| crystal | symmetry | functional | n(0) | electronic contribution to the dielectric constant | refractive index at 589 nm | optical anisotropy Δn in the long-wavelength limit | birefringence at a wavelength of 589 nm | Abbe number Vd |
|---|---|---|---|---|---|---|---|---|
| MnVF4 | P21/c | r²SCAN+U shifted to the HSE06 gap | 1.53 | 2.33 | 1.54 | 0.012 | 0.011 | 58 |